Computed values

crystal  symmetry  case  theory  remark  net moment [μB per atom]
rubidium manganese vanadium chloride (RbMnVCl6)  No. 5  -  r2SCAN+U+rVV10  -  0.8
Pt2Pd2Ni2AlGa  No. 47  1/1 superlattice  LDA  -  0.1
Ta6VFe5  Cmmm  -  r²SCAN  -  0.4
Li6Cd2ZnSi3Se12  No. 7  -  r2SCAN+rVV10  -  0.0
V-Ir-Pd compound V2Ir2Pd  No. 127  -  r²SCAN  -  0.0
RbFe(CO3)2  R3  -  r2SCAN+U+rVV10  -  0.0
CaSeO4  I41/a  -  HSE06+D3  -  0.0
PtRhSe2IF  P-1  -  rev-vdW-DF2  -  0.0
yttrium nickel manganese oxide (Y4NiMn3O12)  No. 2  -  r2SCAN+U  -  0.7
CaCuP2O7  P21/c  -  r2SCAN+U  -  0.0
lanthanum rhodium silicide (LaRh2Si2)  No. 139  -  r²SCAN  -  0.0
Ni3AgN  Pm-3m  +3% biaxial strain in the (001) plane  PBEsol  -  0.1
BaCu3O4  Cmmm  -  r2SCAN+rVV10  -  0.1
barium zirconium phosphide (Ba5Zr2P3)  No. 7  -  r²SCAN  the magnetic order is undecided  0.1
SrEuAg2Cu2Ge4  No. 21  -  r²SCAN  -  0.7
RaCuP2O7  No. 2  -  r²SCAN  -  0.0